Calculated properties

| Crystal | Symmetry | Case | Theory | Computed energy band gap [eV] |
|---|---|---|---|---|
| NiPd2 | I4/mmm | - | r²SCAN | 0.00 |
| Bi2Os2O7 pyrochlore | - | - | r²SCAN | 0.00 |
| Sn3AsO4F3 | R3 | - | HSE06 | 4.69 |
| Zr0.938Nb0.062O2 | P21/c | random alloy | HSE06 | 1.81 |
| D1a WNi4 | - | -1% axial strain in the [100] direction | optB88-vdW | 0.00 |
| FeRh4Zn2Si | P4/mmm | - | HSE06 | 0.00 |
| Al6N2P2SbAs | P1 | - | LAK | 0.17 |
| ZrGa3 | I4/mmm | - | MS2 | 0.00 |
| Li2WS4 | I-42m | - | rev-vdW-DF2 | 1.70 |
| EuZnBi | P6_3/mmc | - | PBEsol+SOC | 0.00 |
| CrP2O6 | C2/c | - | HSE06 | 4.82 |
| CsMgF3 | Pm-3m | - | HSE06 | 9.09 |